[GGA-PBE] CeIr₂B₂C (I4/mmm): net moment = 0.00 μB/formula unit
[r2SCAN meta-GGA] BaZn₁₁ (I4₁/amd): total magnetic moment = 0.00 μB per formula unit
[r2SCAN meta-GGA] La3Hf2N6 (I4/mmm): total spin moment per formula unit = 1.0 μB
[revTPSS] Cr₂GeC MAX phase (P6₃/mmc) (remark: in its own antiferromagnetic order): net moment = 0.00 μB/formula unit
[r2SCAN meta-GGA] BaCu₆As₂ (P4/mmm): total spin moment = 0.00 μB per formula unit
[r2SCAN meta-GGA] Y₃Co₂Cu (P4/mmm): magnetic moment = 0.00 μB/formula unit
[GGA-PBE] GdCo4B4 (P42/nmc): magnetic moment per formula unit = 7.19 μB
[HSE06 hybrid DFT] Ba₅Cr₅O₁₄ (P3̄m1): total spin moment = 0.00 μB/formula unit